Computed values

## GdFeO3-type SrRuO₃ (010) on orthorhombic CaSnO₃ (010)
r2SCAN+rVV10 with HSE06 band edges results
remark: this method failed a lab check: a barrier's change between two metals on one substrate
Schottky barrier to the conduction band: 1.40 eV
Schottky barrier to the valence band: 2.81 eV

## Y₃CuGeS₇ (space group P6₃)
r2SCAN meta-GGA results
energy above hull (E_hull): 0.0 meV/atom
cohesive energy: 5.08 eV per atom
density: 4.24 g cm⁻³
experimental value: density 4.314 g/cm³ (hexagonal, calculated from X-ray cell)

## PrBi₂O₄Br (space group P4/mmm), at 600 K
r2SCAN meta-GGA results
50% thermal conductivity accumulation frequency: 53 cm-1
90% thermal conductivity accumulation frequency: 298 cm-1

## KNbSi₂O₇ (space group P4bm)
r2SCAN meta-GGA results
electron DOS mass mde: 2.5 m_0
conduction band effective density of states Nc at room temperature: 9.8e+19 per cm³
energy separation to the next conduction band: 0.03 eV
mh*: 2.8 m_0
m*_DOS,h: 7.3 m_0
valence band effective density of states Nv at room temperature: 4.9e+20 per cm³

## Pd6Ag5Sn (space group P2/m)
r2SCAN+D3(BJ) results
DOS near EF (about ±0.4 eV): 0.259 states/eV per atom

## La₃NiGa₃ (space group C2/m)
r2SCAN meta-GGA results
EFG tensor eigenvalue Vzz for Ni: 2.63 ×10²¹ V/m²
asymmetry parameter of the electric field gradient at Ni: 0.78
modulus of the nickel nuclear quadrupole coupling e²Qq/h: 10.3 MHz
highest NQR transition frequency for Ni: 5.66 MHz

## LiSr2Ge3 (space group Fmmm)
HSE06 with spin–orbit coupling results
undoped a-axis Seebeck coefficient at room temperature: 5 uV/K
undoped a-axis Seebeck coefficient at 600 K: -3 uV/K
undoped a-axis Seebeck coefficient at 900 K: -14 uV/K
Seebeck coefficient along b at zero doping and T = 300 K: 12 uV/K
Seebeck coefficient along b at zero doping and T = 600 K: 25 uV/K
Seebeck coefficient along b at zero doping and T = 900 K: 35 uV/K

## RbLiSnSb₂ (space group I-4m2), recoil-free γ-ray resonance absorption by antimony-121
r2SCAN+rVV10 results
isomer shift (IS) at the Sb site relative to InSb: -0.72 mm/s
quadrupole coupling eQV_zz at the Sb site: 18.91 mm/s
EFG tensor eigenvalue Vzz for Sb: -43.1 ×10²¹ V/m²
asymmetry parameter of the electric field gradient at Sb: 0.39

## ScAlCTe (space group Pna2₁)
r2SCAN meta-GGA results
calculated direct band gap: 1.66 eV

## RbBeP (space group Pnma)
r2SCAN+rVV10 results
occupation n_4p per Rb atom: 6.0
occupied Rb 4p band center relative to the valence band maximum: -11.50 eV
occupation n_3p per P atom: 4.1
occupied P 3p band center relative to the valence band maximum: -1.74 eV

## Sc₅Mg₂Co₂Pd (space group P4/mbm)
r2SCAN meta-GGA results
Bader volume averaged over Sc sites: 13.4 Å³
Bader volume averaged over Mg sites: 15.6 Å³
Bader volume averaged over Co sites: 32.7 Å³
Bader volume averaged over Pd sites: 31.8 Å³

## MoFe4Al3 (space group P4/mmm)
r2SCAN meta-GGA results
molybdenum 4d density of states at the Fermi energy per eV per molybdenum atom: 0.42
iron 3d density of states at the Fermi energy per eV per iron atom: 0.80
aluminum 3p density of states at the Fermi energy per eV per aluminum atom: 0.14

## C₁₄H₁₁NO₃S (space group P-1)
r2SCAN+rVV10 results
atomic volume: 9.8 Å³ per atom

## FeNi₅Cu₂ (space group I4/mmm)
r2SCAN meta-GGA results
unscreened intraband plasma energy: 6.04 eV
lowest plasmon energy: 11.20 eV
plasmonic figure of merit −ε′/ε″ at 633 nm: 0.61
total solar absorptance of an opaque surface: 30 %
fraction of daylight transmitted by a 10-nm-thick film: 20 %
hyperbolic window width: 0.00 eV

## Ti₄ZnGa₅ (space group P4/m)
r2SCAN meta-GGA results
CIELAB lightness L*: 76
a*: 1
b* value: 2
C*: 2

## RhZnIn (space group Cmcm)
r2SCAN meta-GGA results
remark: elastically unstable
stiffness coefficient c44: -11.9 GPa
stiffness coefficient c55: 52.2 GPa
stiffness coefficient c66: 53.7 GPa

## Rb₂Cr(SO₄)₂·6H₂O (space group P2₁/c)
r2SCAN+U results
energy above hull (E_hull): 26 meV/atom
density: 2.49 g cm⁻³

## MnScInTe3 (space group P21/m)
r2SCAN+rVV10 results
maximum local spin magnetic moment μ_spin within a sphere: 4.18 Bohr magnetons

## Mn₅O₈ (space group C2/m)
r2SCAN+U, quasi-harmonic to first order results
r2SCAN+U mean linear CTE at room temperature: 7.1 10⁻⁶/K
r²SCAN+U average coefficient of linear thermal expansion between 300 and 1000 K: 8.6 10⁻⁶/K
mean Grüneisen coefficient at room temperature using Hubbard-corrected r2SCAN: 1.11
r2SCAN+U thermal pressure coefficient at room temperature: 3.16 MPa/K

## BaIrAsF (space group P4/nmm)
r2SCAN meta-GGA results
occupation n_5p per Ba atom: 5.9
centroid of the occupied Ba 5p PDOS (EF = 0): -13.98 eV
occupation n_5d per Ir atom: 7.9
centroid of the occupied Ir 5d PDOS (EF = 0): -3.67 eV
occupation n_4s per As atom: 1.7
centroid of the occupied As 4s PDOS (EF = 0): -12.35 eV

## vuagnatite (CaAlSiO₄(OH))
r2SCAN meta-GGA results
Pugh ratio (K/G): 1.57
speed of longitudinal sound waves: 8.88 km/s
transverse elastic wave velocity vt: 5.21 km/s
mean sound velocity vm: 5.77 km/s
Debye temperature: 812 K
κL,min: 2.4 W/(m K)

## Ba₈Bi₄O₁₇ (space group P1)
r2SCAN with spin–orbit coupling results
remark: The undoped crystal's own electrons and holes change the coefficient by 10 μV/K or more up to 10¹⁸ per cm³ at 900 K, and the second set's often at heavier doping and lower temperature too. Those values hang on the gap, and on giving electrons and holes the same relaxation time. r2SCAN usually makes a gap too narrow. HSE06 gives these bands a gap of 1.60 eV
intrinsic σ/τ along the most conductive axis at 600 K: 0.00019 ×10¹⁸ per Ω m s
intrinsic σ/τ along the most conductive axis at 900 K: 0.011 ×10¹⁸ per Ω m s
undoped σ/τ along the second-best conducting axis at 600 K: 0.00018 ×10¹⁸ per Ω m s
undoped σ/τ along the second-best conducting axis at 900 K: 0.011 ×10¹⁸ per Ω m s
smallest eigenvalue of the σ/τ tensor at zero doping and 600 K: 3.4e-07 ×10¹⁸ per Ω m s
smallest eigenvalue of the σ/τ tensor at zero doping and 900 K: 1.9e-05 ×10¹⁸ per Ω m s

## Hg₀.₅₆₂₅Cd₀.₃₇₅Mg₀.₀₆₂₅S–Zn₀.₆₈₇₅Mg₀.₃₁₂₅S₀.₈₇₅Se₀.₁₂₅ heterointerface on a (001) GaAs substrate
HSE06 with spin–orbit coupling results
conduction band step from Hg₀.₅₆₂₅Cd₀.₃₇₅Mg₀.₀₆₂₅S to Zn₀.₆₈₇₅Mg₀.₃₁₂₅S₀.₈₇₅Se₀.₁₂₅: 1.624 eV
valence band step from Zn₀.₆₈₇₅Mg₀.₃₁₂₅S₀.₈₇₅Se₀.₁₂₅ to Hg₀.₅₆₂₅Cd₀.₃₇₅Mg₀.₀₆₂₅S: 0.498 eV
calculated bandgap of Hg₀.₅₆₂₅Cd₀.₃₇₅Mg₀.₀₆₂₅S: 1.089 eV
calculated bandgap of Zn₀.₆₈₇₅Mg₀.₃₁₂₅S₀.₈₇₅Se₀.₁₂₅: 3.211 eV

## CaFeOSe (space group Pnma)
r2SCAN meta-GGA results
G-modulus: 30.7 GPa
Young's modulus: 79.6 GPa
Poisson ratio: 0.29
density: 4.22 g cm⁻³
bulk modulus of elasticity: 63.6 GPa
universal anisotropy index A^U: 0.83